DFT results

Formula	Symmetry	Theory	Result
HfO$_{8}$Zr$_{3}$	P1	r2SCAN meta-GGA	nearest neighbours (Hf–O) 2.03 Å; nearest neighbours (Zr–O) 2.04 Å
RbCdInF6	Imma	r2SCAN meta-GGA	nearest neighbours (In–F) 2.06 Å; nearest neighbours (Cd–F) 2.16 Å; nearest neighbours (Rb–F) 2.78 Å
Cl$_{6}$In$_{2}$RbY	R3	r2SCAN+rVV10	nearest neighbours (Y–Cl) 2.61 Å; nearest neighbours (In–Cl) 3.00 Å; nearest neighbours (Rb–Cl) 3.13 Å
F$_{6}$Fr$_{2}$HgNa	Fm$\bar{3}$m	r2SCAN meta-GGA	nearest neighbours (Hg–F) 2.20 Å; nearest neighbours (Na–F) 2.34 Å; nearest neighbours (Fr–F) 3.21 Å
IrK$_{2}$O$_{12}$Te$_{3}$	C2/m	r2SCAN meta-GGA	nearest neighbours (Te–O) 1.87 Å; nearest neighbours (Ir–O) 1.97 Å; nearest neighbours (K–O) 2.86 Å
Au$_{3}$BrCl$_{2}$Cs$_{6}$	C2/m	r2SCAN+rVV10	nearest neighbours (Cs–Cl) 3.46 Å; nearest neighbours (Cs–Au) 3.53 Å; nearest neighbours (Cs–Br) 3.55 Å
La$_{5}$Mg	P4/mmm	r2SCAN meta-GGA	nearest neighbours (La–Mg) 3.47 Å; nearest neighbours (La–La) 3.77 Å
Mg$_{9}$Si$_{5}$	P6$_{3}$/m	r2SCAN meta-GGA	nearest neighbours (Si–Si) 2.48 Å; nearest neighbours (Mg–Si) 2.65 Å